DFT results

YCo2Ni2Sn (Cmmm)
functional: HSEsol
remark: another spin order may be lower
magnetic moment: 4.31 μB/formula unit

ScMnGe (P-62m)
functional: optPBE-vdW
remark: other calculations of this phase find no net moment
net moment per formula unit: 2.13 μB

Hf10PdC8S4 (P2/m)
functional: r²SCAN
remark: the magnetic order is undecided
total spin moment: 0.00 μB per formula unit

CrF3 (R-3c)
functional: r2SCANh
remark: in its own antiferromagnetic order
net moment: 0.00 μB/formula unit